Computed values

We ran PET-OMAD-S (machine-learned potential) on Pd₂Pt₈Rh (No. 12) and found that its cell volume V (Z = 2) is 324.4 Å³ and its volume per atom is 14.74 Å³.

We ran r2SCAN+rVV10 on Mo2SiO7 (P2) and found that its cell volume V is 949.6 Å³ and its number of atoms in the cell is 80.

When Ca₂SiO₄ (No. 15) is calculated with r²SCAN, the cell volume V is 377.6 Å³ and the number of atoms in the cell is 28.

When LiAg2Ge (Fm-3m) is calculated with PW91, the cell volume V (16 atoms) is 266.7 Å³.